DFT results

Bi2 I1 Lu1 O4 (P4/mmm) | r²SCAN | wavenumber of the most intense infrared band 253 1/cm | integrated molar absorption coefficient of the strongest IR band 4524 km/mol | total integrated IR intensity 7370 km/mol | highest infrared-active longitudinal optical mode frequency 529 1/cm